First-principles data

compound, space group, functional, remark, result
LiNbO3-type ZnTiO3, R3c, r²SCAN+U, -, "κ_L along a at 300 K (BTE, r2SCAN+U) 5.37 W m-1 K-1; r2SCAN+U phonon thermal conductivity in the b direction at 300 K from the Boltzmann transport equation 5.37 W m-1 K-1; κ_L along c at 300 K (r2SCAN+U, phonon BTE) 5.95 W m-1 K-1; lattice thermal conductivity along the most conductive direction at 300 K (BTE, r2SCAN+U) 5.95 W m-1 K-1; phonon mean free path at 50% cumulative lattice thermal conductivity at 300 K (BTE, r2SCAN+U) 35.4 nm; orientation-averaged κ_ph at 300 K with all elements monoisotopic (Boltzmann transport, r2SCAN with a Hubbard U correction) 5.61 W m-1 K-1"
CrSbO4, I41md, r²SCAN+U, without scattering by spins, "κ_L along a at 300 K (BTE, r2SCAN+U) 36.57 W m-1 K-1; r2SCAN+U phonon thermal conductivity in the b direction at 300 K from the Boltzmann transport equation 36.57 W m-1 K-1; κ_L along c at 300 K (r2SCAN+U, phonon BTE) 46.21 W m-1 K-1; lattice thermal conductivity along the most conductive direction at 300 K (BTE, r2SCAN+U) 46.21 W m-1 K-1; orientation-averaged κ_ph at 300 K with all elements monoisotopic (Boltzmann transport, r2SCAN with a Hubbard U correction) 40.25 W m-1 K-1"
MgMo₂O₅, Cmcm, r²SCAN+U, without scattering by spins, "κ_L along a at 300 K (BTE, r2SCAN+U) 7.71 W m-1 K-1; r2SCAN+U phonon thermal conductivity in the b direction at 300 K from the Boltzmann transport equation 6.06 W m-1 K-1; κ_L along c at 300 K (r2SCAN+U, phonon BTE) 6.76 W m-1 K-1; lattice thermal conductivity along the most conductive direction at 300 K (BTE, r2SCAN+U) 7.71 W m-1 K-1; orientation-averaged κ_ph at 300 K with all elements monoisotopic (Boltzmann transport, r2SCAN with a Hubbard U correction) 6.91 W m-1 K-1"